## CuGaZrS3 [Cmcm]
r2SCAN meta-GGA results
main component Vzz of the EFG tensor at Cu: 0.59 ×10²¹ V/m²
ηQ(Cu): 0.24
magnitude of e²qQ/h at the Cu site: 3.15 MHz
Cu NQR frequency ν_NQR (highest line): 1.59 MHz
main component Vzz of the EFG tensor at Ga: 1.93 ×10²¹ V/m²
ηQ(Ga): 0.29

## Ca3Ga2As4 [Pnnm]
r2SCAN meta-GGA results
main component Vzz of the EFG tensor at Ga: -2.43 ×10²¹ V/m²
ηQ(Ga): 0.60
magnitude of e²qQ/h at the Ga site: 10.1 MHz
Ga NQR frequency ν_NQR (highest line): 5.32 MHz

## Hf2FeCo3 [R-3m]
r2SCAN meta-GGA results
main component Vzz of the EFG tensor at Hf: 1.96 ×10²¹ V/m²
ηQ(Hf): 0.00
magnitude of e²qQ/h at the Hf site: 160 MHz
Hf NQR frequency ν_NQR (highest line): 34.3 MHz
main component Vzz of the EFG tensor at Fe: -1.34 ×10²¹ V/m²
ηQ(Fe): 0.00

## MnHgTe₂ [R3m]
r2SCAN+rVV10 results
main component Vzz of the EFG tensor at Mn: 0.07 ×10²¹ V/m²
ηQ(Mn): 0.00

## Ni₂Y₃ [R3̄]
r2SCAN meta-GGA results
main component Vzz of the EFG tensor at Ni: -4.04 ×10²¹ V/m²
ηQ(Ni): 0.70
magnitude of e²qQ/h at the Ni site: 15.8 MHz
Ni NQR frequency ν_NQR (highest line): 8.54 MHz

## RhFe₂Mn₃As₃ [Amm2]
r2SCAN meta-GGA results
main component Vzz of the EFG tensor at Fe: -3.54 ×10²¹ V/m²
ηQ(Fe): 0.74
main component Vzz of the EFG tensor at Rh: -2.07 ×10²¹ V/m²
ηQ(Rh): 0.36

## Na3Y2USe6 [C2/m]
r2SCAN+rVV10 results
main component Vzz of the EFG tensor at Y: 0.57 ×10²¹ V/m²
ηQ(Y): 0.16

## ScHf2Ir3 [P4/mmm]
r2SCAN meta-GGA results
main component Vzz of the EFG tensor at Sc: -0.88 ×10²¹ V/m²
ηQ(Sc): 0.00
magnitude of e²qQ/h at the Sc site: 4.67 MHz
Sc NQR frequency ν_NQR (highest line): 1.00 MHz
ηQ(Hf): 0.00

## Mo₅Nb₃ [Im3̄m]
r2SCAN meta-GGA results
main component Vzz of the EFG tensor at Nb: 0.80 ×10²¹ V/m²
ηQ(Nb): 0.00
magnitude of e²qQ/h at the Nb site: 6.22 MHz
Nb NQR frequency ν_NQR (highest line): 1.04 MHz

## YMgAl [Imma]
r2SCAN meta-GGA results
main component Vzz of the EFG tensor at Al: 1.44 ×10²¹ V/m²
ηQ(Al): 0.02
magnitude of e²qQ/h at the Al site: 5.12 MHz
Al NQR frequency ν_NQR (highest line): 1.54 MHz

## URb₂Cl₄F₂ [C2/m]
r2SCAN+U results
main component Vzz of the EFG tensor at Rb: 1.96 ×10²¹ V/m²
ηQ(Rb): 0.71
magnitude of e²qQ/h at the Rb site: 6.33 MHz
Rb NQR frequency ν_NQR (highest line): 3.42 MHz
main component Vzz of the EFG tensor at Cl: 3.82 ×10²¹ V/m²
ηQ(Cl): 0.70

## Rb3Y2PaS6 [C2/m]
r2SCAN+rVV10 results
main component Vzz of the EFG tensor at Y: 1.75 ×10²¹ V/m²
ηQ(Y): 0.01

## Ca2IrO4 [I41/acd]
r2SCAN meta-GGA results
main component Vzz of the EFG tensor at Ca: -5.47 ×10²¹ V/m²
ηQ(Ca): 0.64
magnitude of e²qQ/h at the Ca site: 5.40 MHz
Ca NQR frequency ν_NQR (highest line): 1.11 MHz

## Au₃Hf [I4/mmm]
r2SCAN meta-GGA results
main component Vzz of the EFG tensor at Hf: 8.63 ×10²¹ V/m²
ηQ(Hf): 0.00
magnitude of e²qQ/h at the Hf site: 703 MHz
Hf NQR frequency ν_NQR (highest line): 151 MHz

## MnAcIO₆ [P312]
r2SCAN meta-GGA results
main component Vzz of the EFG tensor at Mn: 3.59 ×10²¹ V/m²
ηQ(Mn): 0.00
magnitude of e²qQ/h at the Mn site: 28.7 MHz
Mn NQR frequency ν_NQR (highest line): 8.60 MHz
main component Vzz of the EFG tensor at Ac: -20.4 ×10²¹ V/m²
ηQ(Ac): 0.00

## AgRhLa₃ [Cmcm]
r2SCAN meta-GGA results
main component Vzz of the EFG tensor at Rh: 11.8 ×10²¹ V/m²
ηQ(Rh): 0.11
main component Vzz of the EFG tensor at Ag: 3.05 ×10²¹ V/m²
ηQ(Ag): 0.96

## Ba2BN2Br [R-3m]
r2SCAN+rVV10 results
main component Vzz of the EFG tensor at Ba: 14.9 ×10²¹ V/m²
ηQ(Ba): 0.00
magnitude of e²qQ/h at the Ba site: 85.1 MHz
Ba NQR frequency ν_NQR (highest line): 42.5 MHz
main component Vzz of the EFG tensor at B: -3.45 ×10²¹ V/m²
ηQ(B): 0.00

## C₃H₁₆F₇N [P6₃]
r2SCAN+rVV10 results
main component Vzz of the EFG tensor at C: 4.07 ×10²¹ V/m²
ηQ(C): 0.02
main component Vzz of the EFG tensor at N: -1.96 ×10²¹ V/m²
ηQ(N): 0.00
magnitude of e²qQ/h at the N site: 0.970 MHz
N NQR frequency ν_NQR (highest line): 0.728 MHz

## CrUB₄ [Pbam]
r2SCAN meta-GGA results
main component Vzz of the EFG tensor at Cr: 3.34 ×10²¹ V/m²
ηQ(Cr): 0.25
magnitude of e²qQ/h at the Cr site: 12.1 MHz
Cr NQR frequency ν_NQR (highest line): 6.12 MHz

## melilite-type CdBa₂Ge₂O₇
r2SCAN meta-GGA results
main component Vzz of the EFG tensor at Ba: -10.8 ×10²¹ V/m²
ηQ(Ba): 0.24
magnitude of e²qQ/h at the Ba site: 61.7 MHz
Ba NQR frequency ν_NQR (highest line): 31.1 MHz
main component Vzz of the EFG tensor at Cd: 6.83 ×10²¹ V/m²
ηQ(Cd): 0.00

## Zr4NbZn5 [P4/mmm]
r2SCAN meta-GGA results
main component Vzz of the EFG tensor at Nb: 0.46 ×10²¹ V/m²
ηQ(Nb): 0.00
magnitude of e²qQ/h at the Nb site: 3.58 MHz
Nb NQR frequency ν_NQR (highest line): 0.596 MHz

## EuCuSe₂O₆ [C2/c]
r2SCAN+U results
main component Vzz of the EFG tensor at Cu: 1.68 ×10²¹ V/m²
ηQ(Cu): 0.80
magnitude of e²qQ/h at the Cu site: 8.92 MHz
Cu NQR frequency ν_NQR (highest line): 4.92 MHz
main component Vzz of the EFG tensor at Se: -34.5 ×10²¹ V/m²
ηQ(Se): 0.06

## LaRh [P63/mmc]
r2SCAN meta-GGA results
main component Vzz of the EFG tensor at La: 7.67 ×10²¹ V/m²
ηQ(La): 0.00
magnitude of e²qQ/h at the La site: 38.2 MHz
La NQR frequency ν_NQR (highest line): 8.19 MHz
main component Vzz of the EFG tensor at Rh: -15.4 ×10²¹ V/m²
ηQ(Rh): 0.00

## Rh₃FeSb₈ [P2/m]
r2SCAN meta-GGA results
main component Vzz of the EFG tensor at Fe: 4.37 ×10²¹ V/m²
ηQ(Fe): 0.46